First-principles data

| Compound | Symmetry | Theory | Cell volume (8 atoms) [Å³] |
|---|---|---|---|
| cubic ZnPo | F4̄3m | r2SCAN+rVV10 | 248.6 |